{"compound": "carbon ditelluride", "space_group": "No. 136", "method": "vdW-DF-cx", "unit cell volume [Å³]": 201.1, "number of formula units Z": 2}
{"compound": "CoGeMo", "space_group": "No. 189", "method": "MACE-MPA-0 (machine-learned potential)", "volume of the unit cell (9 atoms) [Å³]": 119.3}
{"compound": "C2HfZr2", "space_group": "No. 166", "method": "r2SCAN", "cell volume (hexagonal axes, Z = 3) [Å³]": 231.3}
{"compound": "Cd12Hg2La2Zn3", "space_group": "No. 12", "method": "r2SCAN", "conventional cell volume (38 atoms) [Å³]": 820.0, "volume per atom [Å³]": 21.58}